{"formula": "P4/nmm ZrS(001) on R-3m BaTiF6(10-10)", "xc": "r²SCAN+rVV10", "remark": "this method failed a lab check: work of separation", "interfacial work of separation [J/m2]": 0.51}
{"formula": "P42/mnm TaO2(100) on R-3m TlBiTe2(0001)", "xc": "r²SCAN+rVV10", "remark": "this method failed a lab check: work of separation", "interfacial work of separation [J/m2]": 0.327}
{"formula": "Ga2O3 (0001) (R-3c)/RuP2 (010) (Pnnm) junction", "xc": "r²SCAN+rVV10", "interfacial work of separation [J/m2]": 0.537, "smallest cross-interface atomic separation [Å]": 1.64, "interface dipole [eV]": -1.61}
{"formula": "P63/mmc Be(10-10) on Cmcm ZrSi2(021)", "xc": "r²SCAN+rVV10", "interfacial work of separation [J/m2]": 2.30, "smallest cross-interface atomic separation [Å]": 2.11, "contact potential difference Φ(Be) − Φ(ZrSi2) [eV]": -0.32}
{"formula": "BaMoO3 (100) (Pm-3m)/Ca2Si (001) (Pnma) junction", "xc": "r²SCAN+rVV10", "remark": "this method failed a lab check: work of separation", "interfacial work of separation [J/m2]": 2.23}
{"formula": "B-terminated Mo2B (001) (CuAl2 type) with a Li (110) overlayer", "xc": "r²SCAN+rVV10", "interfacial work of separation [J/m2]": 2.32, "work of adhesion (capped at twice the metal surface energy) [J/m2]": 1.10, "θ_c [degrees]": 0, "equilibrium interface separation d_eq [Å]": 1.52}
{"formula": "R-3m Y2C(0001) on P3121 Te(10-10)", "xc": "r²SCAN+rVV10", "remark": "this method failed a lab check: work of separation", "interfacial work of separation [J/m2]": 2.70}
{"formula": "HfZrO4 (001) (P21) [ferroelectric hafnia (100)]/AgTaF6 (001) (P42/mcm) junction", "xc": "r²SCAN+rVV10", "interfacial work of separation [J/m2]": 1.55, "smallest cross-interface atomic separation [Å]": 1.96, "interface dipole [eV]": 0.25}
{"formula": "TiSi (001) (Pnma)/Ru (0001) (P63/mmc) junction", "xc": "r²SCAN+rVV10", "interfacial work of separation [J/m2]": 4.34, "smallest cross-interface atomic separation [Å]": 2.34, "contact potential difference Φ(TiSi) − Φ(Ru) [eV]": -1.20}
{"formula": "Pd (111) (Fm-3m)/NiAs (10-10) (P63/mmc) junction", "xc": "r²SCAN+rVV10", "interfacial work of separation [J/m2]": 2.99, "smallest cross-interface atomic separation [Å]": 2.29, "contact potential difference Φ(Pd) − Φ(NiAs) [eV]": 0.24}
{"formula": "Mo (110) (Im-3m)/Ni2Si (101) (Pnma) junction, lattice match 4", "xc": "r²SCAN+rVV10", "interfacial work of separation [J/m2]": 4.63, "smallest cross-interface atomic separation [Å]": 2.44, "contact potential difference Φ(Mo) − Φ(Ni2Si) [eV]": -0.333}
{"formula": "Pt (111) (Fm-3m)/CoGe (100) (C2/m) junction", "xc": "r²SCAN+rVV10", "interfacial work of separation [J/m2]": 3.67, "smallest cross-interface atomic separation [Å]": 2.42, "contact potential difference Φ(Pt) − Φ(CoGe) [eV]": 1.09}
{"formula": "F-43m BP(110) on P63/mmc InGaO3(10-12)", "xc": "r²SCAN+rVV10", "interfacial work of separation [J/m2]": 2.83, "smallest cross-interface atomic separation [Å]": 1.50, "interface dipole [eV]": -0.216}
{"formula": "SnO2 (101) (P42/mnm)/Sr3V2O8 (0001) (R-3m) junction", "xc": "r²SCAN+rVV10", "interfacial work of separation [J/m2]": 1.25, "smallest cross-interface atomic separation [Å]": 2.09, "interface dipole [eV]": 4.33}
{"formula": "Al3Sc(111) on La2O3(0001) (A-type sesquioxide structure)", "xc": "r²SCAN+rVV10", "remark": "this method failed its lab check", "interfacial work of separation [J/m2]": 1.18, "work of adhesion (capped at twice the metal surface energy) [J/m2]": 1.18, "θ_c [degrees]": 102}
{"formula": "InAs (110) (F-43m)/AgInSe2 (110) (I-42d) junction", "xc": "r²SCAN+rVV10", "interfacial work of separation [J/m2]": 1.12, "min. cross-interface atomic distance [Å]": 2.53, "interface dipole [eV]": -0.35}
{"formula": "HoTl (100) (Pm-3m)/Zr (10-10) (P63/mmc) junction", "xc": "r²SCAN+rVV10", "interfacial work of separation [J/m2]": 2.82, "smallest cross-interface atomic separation [Å]": 2.93, "contact potential difference Φ(HoTl) − Φ(Zr) [eV]": -0.389}
{"formula": "CaMg2N2 (0001) (P-3m1)/AgGaTe2 (101) (I-42d) junction", "xc": "r²SCAN+rVV10", "interfacial work of separation [J/m2]": 0.59, "smallest cross-interface atomic separation [Å]": 2.15, "interface dipole [eV]": -1.16}
{"formula": "CaTiO3 (001) (Pnma)/LaTaO4 (001) (P21/c) junction, lattice match 2", "xc": "r²SCAN+rVV10", "interfacial work of separation [J/m2]": 1.31, "smallest cross-interface atomic separation [Å]": 2.13, "interface dipole [eV]": -0.137}
{"formula": "MgBe2N2 (10-11) (P-3m1)/Ge (100) (Fd-3m) junction, lattice match 3", "xc": "r²SCAN+rVV10", "interfacial work of separation [J/m2]": 0.516, "smallest cross-interface atomic separation [Å]": 2.67, "interface dipole [eV]": -0.920}
{"formula": "Pm-3m NiAl(110) on P63/mmc Ho(0001)", "xc": "r²SCAN+rVV10", "interfacial work of separation [J/m2]": 3.00, "smallest cross-interface atomic separation [Å]": 2.68, "contact potential difference Φ(NiAl) − Φ(Ho) [eV]": 1.52}
{"formula": "Sr-terminated SrZrO3 (101) (orthorhombic perovskite type) with a Ni (001) overlayer", "xc": "r²SCAN+rVV10", "remark": "this method failed a lab check: a work of adhesion's change between two substrates", "interfacial work of separation [J/m2]": 1.49, "work of adhesion (capped at twice the metal surface energy) [J/m2]": 1.49, "θ_c [degrees]": 119}
{"formula": "Nb2O5 (100) (C2/c)/LiBr (110) (Fm-3m) junction", "xc": "r²SCAN+rVV10", "interfacial work of separation [J/m2]": 0.462, "smallest cross-interface atomic separation [Å]": 1.98, "interface dipole [eV]": -0.412}
{"formula": "CoSi (100) (P213)/Ca3PN (100) (Pm-3m) junction", "xc": "r²SCAN+rVV10", "remark": "this method failed a lab check: work of separation", "interfacial work of separation [J/m2]": 1.99}